Simulation summary

Calculations on Ni3La on amorphous ZrO2 with r2SCAN (remark: a learned potential made the glass; this method failed a lab check: effective work function on HfO₂) yield an effective work function of 3.59 eV.